Calculated properties

According to r2SCAN meta-GGA, MnTi<sub>4</sub>N<sub>5</sub> [I4/mmm, no. 139] has an average Bader volume per Mn atom of 8.1 Å³, an average Bader volume per Ti atom of 7.6 Å³ and an average Bader volume per N atom of 11.2 Å³.
At the r2SCAN meta-GGA level, MnZn<sub>6</sub>Ga [Amm2, no. 38] shows an average Bader volume per Mn atom of 13.0 Å³, an average Bader volume per Zn atom of 14.4 Å³ and an average Bader volume per Ga atom of 16.4 Å³.
According to r2SCAN meta-GGA, Sc4MgRu2Ga [R-3m] has an average Bader volume per Sc atom of 11.5 Å³, an average Bader volume per Mg atom of 6.9 Å³, an average Bader volume per Ru atom of 34.0 Å³ and an average Bader volume per Ga atom of 22.9 Å³.
At the r2SCAN+rVV10 level, K<sub>4</sub>CdP<sub>2</sub> [R-3m, no. 166] shows an average Bader volume per K atom of 25.6 Å³, an average Bader volume per Cd atom of 39.7 Å³ and an average Bader volume per P atom of 50.3 Å³.
At the r2SCAN meta-GGA level, U2Ir2Sn [P4/mbm] shows an average Bader volume per U atom of 19.3 Å³, an average Bader volume per Ir atom of 22.1 Å³ and an average Bader volume per Sn atom of 23.0 Å³.
According to r2SCAN meta-GGA, YAu<sub>8</sub>In<sub>2</sub> [C2/m, no. 12] has an average Bader volume per Y atom of 14.4 Å³, an average Bader volume per Au atom of 20.8 Å³ and an average Bader volume per In atom of 17.0 Å³.
At the r2SCAN meta-GGA level, YScIr<sub>4</sub> [F-43m, no. 216] shows an average Bader volume per Y atom of 13.7 Å³, an average Bader volume per Sc atom of 10.9 Å³ and an average Bader volume per Ir atom of 19.7 Å³.
According to r2SCAN meta-GGA, Y<sub>3</sub>AgC [Pnma, no. 62] has an average Bader volume per Y atom of 18.9 Å³, an average Bader volume per Ag atom of 38.9 Å³ and an average Bader volume per C atom of 21.1 Å³.
At the r2SCAN+U level, MgCrF<sub>5</sub> [Immm, no. 71] shows an average Bader volume per Mg atom of 5.2 Å³, an average Bader volume per Cr atom of 7.2 Å³ and an average Bader volume per F atom of 15.0 Å³.
At the r2SCAN meta-GGA level, Ba<sub>2</sub>MgRh<sub>2</sub> [Immm, no. 71] shows an average Bader volume per Ba atom of 27.7 Å³, an average Bader volume per Mg atom of 9.5 Å³ and an average Bader volume per Rh atom of 32.3 Å³.
At the r2SCAN meta-GGA level, UPtSn [F-43m, no. 216] shows an average Bader volume per U atom of 22.3 Å³, an average Bader volume per Pt atom of 26.2 Å³ and an average Bader volume per Sn atom of 25.6 Å³.
At the r2SCAN meta-GGA level, ScGe [Immm, no. 71] shows an average Bader volume per Sc atom of 12.0 Å³ and an average Bader volume per Ge atom of 26.6 Å³.